InSc2N3 (space group I-4m2) was studied in AM05, where its unit-cell volume (12 atoms) equals 177.2 Å³.
HfTa2C3 (space group P-3m1) was studied in SevenNet-0 (machine-learned potential), where its conventional cell volume equals 69.86 Å³ and its number of formula units Z equals 1.